First-principles data

EuSn3I8 in R-3m was studied in r2SCAN+rVV10, where its unit cell volume (hexagonal axes, Z = 3) equals 1489 Å³ and its volume per atom equals 41.35 Å³.

Y2Sc2InN5 in R3m was studied in SevenNet-l3i5 (machine-learned potential), where its conventional cell volume (hexagonal axes, 30 atoms) equals 395.0 Å³.

LiCm(CN2)2 in P2_1/m was studied in r2SCAN, where its unit cell volume equals 192.0 Å³ and its number of atoms in the cell equals 16.

Within r2SCAN, HfRh2Al5 in I4/mmm is found to have a volume of the conventional unit cell (Z = 2) of 244.8 Å³.

Within MACE-MPA-0 (machine-learned potential), ZrFe4Au in F-43m is found to have a volume of the conventional unit cell of 340.9 Å³ and a number of atoms in the cell of 24.

ReNCl2F3 in P-1 was studied in r2SCAN, where its cell volume V equals 293.7 Å³ and its number of atoms in the cell equals 14.

TiAl2 in I41/amd was studied in PET-OMat-S (machine-learned potential), where its cell volume V equals 382.2 Å³ and its number of atoms in the cell equals 24.

Within r2SCAN, Zr4AuGaN2 in P-6m2 is found to have a cell volume V of 130.5 Å³ and a number of formula units Z of 1.

Ca2Rh3IrSi4 in P-4m2 was studied in r2SCAN, where its cell volume equals 166.3 Å³ and its number of atoms in the cell equals 10.

Within r2SCAN, W9O25Cl4 in Amm2 is found to have a cell volume V (Z = 2) of 1218 Å³.

cubic perovskite BaCrO3 in Pm-3m was studied in LDA (remark: not the ground state), where its unit cell volume equals 56.71 Å³, its number of formula units Z equals 1 and its volume per atom equals 11.34 Å³.

Within PBEsol, purple plague (AuAl2) in Fm-3m is found to have a unit-cell volume (12 atoms) of 216.1 Å³.

Within AM05, LaPdAs in F-43m is found to have a unit cell volume of 279.8 Å³ and a number of atoms in the cell of 12.

Ni3Cu4 in C2/m was studied in r2SCAN, where its volume of the conventional unit cell (Z = 2) equals 157.2 Å³.

Within PBEsol, InGa6As7 in R3m is found to have a unit cell volume (hexagonal axes) of 985.2 Å³ and a number of atoms in the cell of 42.

Ti4Cr in I4/m was studied in BLYP, where its unit-cell volume equals 165.0 Å³ and its number of atoms in the cell equals 10.

Hf3MoCN3 in Amm2 was studied in HSE06, where its volume of the conventional unit cell (Z = 2) equals 182.4 Å³.

PtVO4 in I41md was studied in r2SCAN, where its cell volume equals 248.2 Å³ and its number of atoms in the cell equals 24.

RbKAg2Se2 in P4mm was studied in PBEsol+D3(BJ)-ATM, where its cell volume V equals 147.6 Å³ and its number of formula units Z equals 1.

Within PBEsol, zircon-type scandium vanadate in I4_1/amd is found to have a cell volume V of 278.5 Å³ and a number of atoms in the cell of 24.

Within PBEsol, aluminum telluride (Al2Te3) in R3 is found to have a unit cell volume (hexagonal axes) of 928.7 Å³ and a number of atoms in the cell of 30.

Within PBEsol, Mg2SnS2Te in I4/mmm is found to have a volume of the conventional unit cell of 277.1 Å³ and a number of atoms in the cell of 12.

Within PBE, LuCuSn in F-43m is found to have a unit cell volume (12 atoms) of 261.5 Å³ and a volume per atom of 21.79 Å³.

Within rVV10, As in P-3m1 is found to have a unit-cell volume (2 atoms) of 52.47 Å³.